First-principles data

formula, symmetry, theory, formation energy [eV per atom]
Pb2Al6SnSi6O24, P3, r2SCAN meta-GGA, -2.83
CaPdInGe, R3m, GGA-PBEsol, -0.50
Y6CN2, C2/m, r2SCAN+rVV10, -1.01
ordered InAs0.25P0.75, I-42m, r2SCAN meta-GGA, -0.38